First-principles data

Task: estimate the DFT (r2SCAN) result for CoCu₃Be₄ (P4/mmm).
Answer: cell volume V 74.24 Å³, number of atoms in the cell 8 and volume per atom 9.280 Å³

Task: estimate the DFT (PBEsol) result for fluorite-type strontium fluoride.
Answer: cell volume V (12 atoms) 191.5 Å³ and volume per atom 15.96 Å³

Q: What does DFT (PBE) give for Cd₂Zn₃O₅ (R3m)?
A: The cell volume V (hexagonal axes) is 420.8 Å³ and the number of formula units Z is 3.

Task: estimate the DFT (r2SCAN) result for Pb₃HfTi₂O₉ (Cmmm).
Answer: cell volume V 385.6 Å³, number of atoms in the cell 30 and volume per atom 12.85 Å³

Q: What does PET-OMat-S (machine-learned potential) give for Cu₃AsS₄ (Pmm2)?
A: The cell volume V is 150.9 Å³ and the number of atoms in the cell is 8.

Q: What does DFT (PBE) give for HfPtSi (Pnma)?
A: The cell volume V is 194.8 Å³, the number of formula units Z is 4 and the volume per atom is 16.23 Å³.

Task: estimate the DFT (r2SCAN) result for Ba₄Sn₉Bi₃ (P6₃/mmc).
Answer: cell volume V 1058 Å³ and number of formula units Z 2

Q: What does DFT (PBE) give for Lu₂ScMg₉ (P3̄m1)?
A: The cell volume V (Z = 1) is 287.8 Å³.

Task: estimate the DFT (r2SCAN) result for Ba₂LaHfO₆ (C2/m).
Answer: cell volume V (Z = 2) 334.0 Å³

Q: What does DFT (r2SCAN) give for Na4MgN (P4/nmm)?
A: The cell volume V (Z = 2) is 294.7 Å³.

Q: What does DFT (PBEsol) give for Cs₄HgP₂ (R3̄m)?
A: The cell volume V (hexagonal axes, 21 atoms) is 901.8 Å³.

Q: What does SevenNet-0 (machine-learned potential) give for FeInSi2 (Cmcm) (remark: doubtful: it relaxed to a cell whose proportions differ from the given one's by over 8%)?
A: The cell volume V (16 atoms) is 248.7 Å³.

Task: estimate the rigid-ion Morse (force field) result for Si2GeO6 (C2).
Answer: cell volume V 247.3 Å³, number of atoms in the cell 18 and volume per atom 13.74 Å³

Task: estimate the DFT (PBEsol) result for alpha-gallium nitride.
Answer: cell volume V 45.49 Å³ and number of atoms in the cell 4

Q: What does DFT (PBEsol) give for PdNiSi (P4/nmm)?
A: The cell volume V (6 atoms) is 74.53 Å³ and the volume per atom is 12.42 Å³.

Task: estimate the MS-B86bl result for Pd₃AlGa₂O₆ (C2/m).
Answer: cell volume V 267.9 Å³, number of formula units Z 2 and volume per atom 11.16 Å³

Task: estimate the DFT (LDA) result for In₂Al₂As₃Sb (Pm).
Answer: cell volume V 209.7 Å³ and number of formula units Z 1

Q: What does DFT (r2SCAN) give for CaInCl3 (Cmcm)?
A: The cell volume V is 571.3 Å³, the number of atoms in the cell is 20 and the volume per atom is 28.56 Å³.

Task: estimate the r2SCAN+rVV10 result for BaHg₂Br₆ (C2/c).
Answer: cell volume V (36 atoms) 1225 Å³

Task: estimate the DFT (r2SCAN) result for YCo₄Sn₆ (I4̄2m).
Answer: cell volume V 413.3 Å³ and number of atoms in the cell 22

Q: What does HSEsol give for Hg₂ZnSe₃ (P3m1)?
A: The cell volume V (6 atoms) is 157.5 Å³ and the volume per atom is 26.25 Å³.

Task: estimate the DFT (r2SCAN) result for SrLaCuSTe₂ (Cmcm).
Answer: cell volume V (24 atoms) 683.9 Å³ and volume per atom 28.50 Å³

Q: What does hybrid DFT (HSE06) give for NbPd (P4/nmm)?
A: The cell volume V (Z = 2) is 65.57 Å³.

Task: estimate the DFT (PBEsol) result for SnSi₂ (P3m1).
Answer: cell volume V 147.2 Å³ and number of formula units Z 2

Q: What does CHGNet 0.3.0 (machine-learned potential) give for ZrWMo4N6 (P3m1)?
A: The cell volume V is 126.7 Å³ and the number of atoms in the cell is 12.

Task: estimate the PET-MAD-S 1.6 (machine-learned potential) result for AgSb₂ (P3̄m1).
Answer: cell volume V 76.64 Å³ and number of formula units Z 1

Task: estimate the DFT (r2SCAN) result for Ir₂BiSbSe₂ (P2₁).
Answer: cell volume V (Z = 2) 249.0 Å³

Task: estimate the r2SCAN+U result for Ce₄O₃Cl₄ (Pmm2).
Answer: cell volume V (11 atoms) 226.2 Å³ and volume per atom 20.56 Å³

Q: What does rev-vdW-DF2 give for Ta₆RhS₂ (I4/mmm)?
A: The cell volume V (18 atoms) is 304.6 Å³.

Task: estimate the DFT (r2SCAN) result for VFe₂Be (Fm3̄m).
Answer: cell volume V (16 atoms) 163.4 Å³ and volume per atom 10.21 Å³

Task: estimate the r2SCAN+D3(BJ) result for cadmium sulfide (P6̄m2).
Answer: cell volume V 41.25 Å³, number of atoms in the cell 2 and volume per atom 20.63 Å³

Task: estimate the DFT (r2SCAN) result for GaF3 (Pm-3m).
Answer: cell volume V (Z = 1) 53.16 Å³ and volume per atom 13.29 Å³